Simulation summary

| Crystal | Symmetry | Theory | Mean distance from Se to its 4 nearest neighbours [Å] | Mean distance from Te to its 4 nearest neighbours [Å] |
|---|---|---|---|---|
| monoclinic Cd₅ZnS₄TeSe | Pm, no. 6 | HSE06 | 2.602 | 2.753 |
| monoclinic ordered ZnTe₀.₇₅Se₀.₂₅ | Cm, no. 8 | PBEsol | 2.492 | 2.638 |